Computed values

We ran PET-OMAD-S (machine-learned potential) on Au5 Bi1 Sn4 [P3m1] and found that its unit cell volume (Z = 1) is 234.7 Å³.

When Ta [Im-3m] is calculated with MACE-MPA-0 (machine-learned potential), the unit cell volume (2 atoms) is 36.55 Å³.

When Ag3 K4 Na1 O4 [I-42m] is calculated with WC, the unit cell volume is 403.6 Å³ and the number of atoms in the cell is 24.

We ran r²SCAN on Cr1 Cs2 I6 In1 [Fm-3m] (remark: not the ground state) and found that its unit cell volume is 1728 Å³ and its number of atoms in the cell is 40.

When C2 Hf1 Nb2 [C2/m] is calculated with r2SCAN+SOC, the unit cell volume is 138.8 Å³ and the number of formula units Z is 2.

When GeO2 [I41/amd] is calculated with MACE-MPA-0 (machine-learned potential), the unit cell volume (12 atoms) is 130.1 Å³ and the volume per atom is 10.84 Å³.

We ran PET-MAD-S 1.6 (machine-learned potential) on Al2 Ta1 Ti1 [Amm2] and found that its unit cell volume is 391.3 Å³ and its number of atoms in the cell is 24.

When Cl2 Nb1 S2 [C2/m] is calculated with MACE-MPA-0+D3(BJ) (machine-learned potential), the unit cell volume (Z = 4) is 433.6 Å³.

We ran HISS on Bi1 La1 O6 Pt1 [P312] and found that its unit cell volume (9 atoms) is 128.4 Å³.

When ordered Ba₀.₅Sr₀.₅ [Pm-3m] is calculated with r²SCAN, the unit cell volume (2 atoms) is 121.6 Å³.

When BaAg2S2 [P-3m1] is calculated with optB86b-vdW, the unit cell volume (5 atoms) is 117.8 Å³ and the volume per atom is 23.57 Å³.

When MgTi3O4 [P-1] is calculated with r2SCAN+U, the unit cell volume (64 atoms) is 686.1 Å³ and the volume per atom is 10.72 Å³.

When In2 Se1 [P6₃/mmc] is calculated with r2SCAN-L, the unit cell volume is 172.8 Å³ and the number of formula units Z is 2.

When ZrTiHf2N4 [I-4m2] is calculated with r²SCAN, the unit cell volume is 180.5 Å³ and the number of formula units Z is 2.

When CuSbTe2 [R-3m] is calculated with r2SCAN+rVV10, the unit cell volume (hexagonal axes) is 669.1 Å³, the number of formula units Z is 6 and the volume per atom is 27.88 Å³.

We ran PET-OMat-S (machine-learned potential) on cubic HfO₂ and found that its unit cell volume (12 atoms) is 130.4 Å³.

We ran r²SCAN on Cd1 Li4 Mg1 Sn2 [P-4m2] and found that its unit cell volume is 155.2 Å³ and its number of formula units Z is 1.

We ran r2SCAN+U on Fe14 O24 Zn3 [Imm2] and found that its unit cell volume (Z = 2) is 902.0 Å³.

We ran PET-OMat-S (machine-learned potential) on Co2 Ir1 Ni1 Ti8 [I4/mmm] and found that its unit cell volume is 353.1 Å³ and its number of atoms in the cell is 24.

We ran HSE06+D3 on Sb1 Si1 Te3 [R-3] and found that its unit cell volume (hexagonal axes) is 894.0 Å³, its number of formula units Z is 6 and its volume per atom is 29.80 Å³.

When Br6 Li2 U1 [C2/m] is calculated with r2SCAN+U, the unit cell volume (Z = 2) is 543.8 Å³.

We ran PBE0 on α-Mg and found that its unit cell volume (2 atoms) is 45.42 Å³ and its volume per atom is 22.71 Å³.

We ran r²SCAN on Pb3 Sr4 Tl1 [Im-3m] and found that its unit cell volume is 551.8 Å³ and its number of formula units Z is 2.

We ran HISS on Cl3 Fr2 I2 Na3 [Cm] and found that its unit cell volume is 738.8 Å³, its number of formula units Z is 2 and its volume per atom is 36.94 Å³.

When RaMnO2 [P3121] is calculated with r2SCAN+U, the unit cell volume (12 atoms) is 221.5 Å³ and the volume per atom is 18.46 Å³.

When Eu3 S9 Sb4 [Pnma] is calculated with HSE, the unit cell volume (64 atoms) is 1600 Å³.

When Mo2 Nb1 Ti1 [Imm2] is calculated with r²SCAN, the unit cell volume (Z = 2) is 130.4 Å³.

We ran LDA on Ge4 Mo1 V1 [Pmc2₁] and found that its unit cell volume is 180.1 Å³ and its number of atoms in the cell is 12.

We ran r2SCAN+rVV10 on Al1 Cd1 Sb1 Te1 [Pca2₁] and found that its unit cell volume is 505.1 Å³ and its number of atoms in the cell is 16.

We ran r²SCAN on Ag7 F48 Mn7 Sc1 Sm1 [P1] and found that its unit cell volume is 842.2 Å³, its number of formula units Z is 1 and its volume per atom is 13.16 Å³.

When ordered Ti₀.₇₅Zr₀.₂₅O₂ [P-4m2] is calculated with r²SCAN, the unit cell volume is 122.5 Å³ and the number of atoms in the cell is 12.

We ran r2SCAN+rVV10 on In2 Mg5 Sr1 [Immm] and found that its unit cell volume is 422.4 Å³ and its number of formula units Z is 2.